Calculations on Ti3WC4 in #194 with DFT-r2SCAN yield a unit cell volume of 161.9 Å³ and a number of formula units Z of 2.
Calculations on V3TeI7 in #8 with r2SCAN+U+rVV10 yield a unit cell volume (Z = 2) of 730.4 Å³.